DFT results

Crystal; Symmetry; Functional; Result
dolomite (calcium magnesium carbonate); -; r2SCAN+rVV10; cell volume V (hexagonal axes, 30 atoms) 315.3 Å³
intermetallic Sc2NiCu6; C2/m; PBEsol; "cell volume V 236.4 Å³; number of atoms in the cell 18"
ZrSeS; P3m1; HSE06+D3; "cell volume V 67.77 Å³; number of formula units Z 1"
intermetallic AuIn2; Fm-3m; r2SCAN+SOC; "cell volume V 281.2 Å³; number of formula units Z 4"